Na3Sm2TmS6 in C2/m, monoclinic | r²SCAN | formation energy per atom -2.12 eV per atom
MgZn4STe4 in I-4, tetragonal | PBEsol | formation energy per atom -0.54 eV per atom
NdCuOTe in P4/nmm | r²SCAN | formation energy per atom -1.99 eV per atom
La2PtAu in R-3m, rhombohedral | r2SCAN+SOC | formation energy per atom -1.03 eV per atom
FeCo7Ir2 in P-1, triclinic | r²SCAN | formation energy per atom 0.00 eV per atom
Fe3Si2O8 in P21/c | HSE06 | formation energy per atom -2.23 eV per atom
WRh3 in P63/mmc | AM05 | formation energy per atom -0.30 eV per atom
PuIn3 in Pm-3m | r²SCAN | formation energy per atom -0.43 eV per atom